{"formula": "Sc₆As₅S", "sg": "C2/m", "xc": "r²SCAN", "superconducting temperature at other mu star (0.10) [K]": 0.00, "superconducting temperature at other mu star (0.16) [K]": 0.00}
{"formula": "1T-PtTe₂", "xc": "PBEsol + SOC", "superconducting temperature at other mu star (0.10) [K]": 0.22, "superconducting temperature at other mu star (0.16) [K]": 0.00}
{"formula": "La₂Ni₄GeP₃", "sg": "P4̄m2", "xc": "r²SCAN", "superconducting temperature at other mu star (0.10) [K]": 3.6, "superconducting temperature at other mu star (0.16) [K]": 1.6}
{"formula": "YSi₃", "sg": "I4/mmm", "xc": "r²SCAN", "superconducting temperature at other mu star (0.10) [K]": 5.2, "superconducting temperature at other mu star (0.16) [K]": 2.3}
{"formula": "Y₅P₄S", "sg": "I4/m", "xc": "r²SCAN", "superconducting temperature at other mu star (0.10) [K]": 0.00, "superconducting temperature at other mu star (0.16) [K]": 0.00}
{"formula": "BaPt₂Al₅", "sg": "Immm", "xc": "PBEsol + SOC", "superconducting temperature at other mu star (0.10) [K]": 0.70, "superconducting temperature at other mu star (0.16) [K]": 0.10}
{"formula": "β-V2N", "sg": "P-31m", "xc": "r²SCAN", "superconducting temperature at other mu star (0.10) [K]": 2.2, "superconducting temperature at other mu star (0.16) [K]": 0.50}
{"formula": "B33 HfPt", "sg": "Cmcm", "xc": "r²SCAN", "superconducting temperature at other mu star (0.10) [K]": 0.00, "superconducting temperature at other mu star (0.16) [K]": 0.00}